1. Na4UMo4O16 [I41/a]: HSE06 calculated band gap 3.02 eV
2. Fe2Si2O7 [P21/c, monoclinic]: HSE06 calculated least direct gap 4.23 eV
3. MnPd6Zn5 intermetallic [Cmmm, orthorhombic]: r2SCAN largest spin moment within a sphere 4.13 μB
4. alpha-Zr(SO4)2, holes: r²SCAN+SOC (remark: The holes are so heavy that they may hop rather than move in bands, which the calculation assumes) Seebeck coefficient at 900 K (doping 1e+18 per cm³) 868 μV/K, Seebeck coefficient at 900 K (doping 1e+19 per cm³) 670 μV/K, Seebeck coefficient at 900 K (doping 1e+20 per cm³) 472 μV/K, Seebeck coefficient at 900 K (doping 1e+21 per cm³) 273 μV/K